Calculated properties

- monoclinic Rb2Ga2O7B2 (No. 14), (0 1 0) face, O-terminated, with 2 O beneath, from the bulk band edges: r2SCAN meta-GGA surface ionization energy 6.7 eV
- monoclinic barium silver iron fluoride BaAgFeF7 (No. 9): r²SCAN+U electron mass (at 2° from the normal to the bc plane) 26 m_e, electron mass (along b) 34 m_e
- tetragonal LiPmSmZn intermetallic (No. 99): r2SCAN meta-GGA net moment without 4f moments 0.34 μB per formula unit, magnetisation without 4f moments 0.039 T, spin polarisation at Fermi level percent without 4f moments 3
- hexagonal Mo2Ru3Co3 intermetallic (No. 187), Nb_Mo (site 2 of 2), substituted fraction x = 1/6: AM05 (remark: doubtful: it includes the strain energy of another functional's geometry) substitution energy -0.2 eV
- low-temperature Ir2LaSi2: r2SCAN meta-GGA mean interband ε2 from 800 to 2500 nm 20
- tetragonal NaCa2Al4(CO3)4(OH)8Cl (No. 129): r²SCAN+rVV10 mean electron mass 0.66 electron masses
- cubic cesium manganese fluoride (No. 221): r²SCAN+U net moment 0.0 μB per atom
- Co5Pt6Ni (Immm): EAM (force field) (remark: without LO-TO splitting) top optical phonon 245 cm⁻¹